Computed values

compound & space group & method & unit cell volume [Å³] & number of formula units Z \\
\hline
CdKSbTe₃ & P2₁/m & r2SCAN+rVV10 & 423.1 & 2 \\
CdMgSe₂ & P6̄m2 & PBEsol+D3(BJ) & 99.24 & 1 \\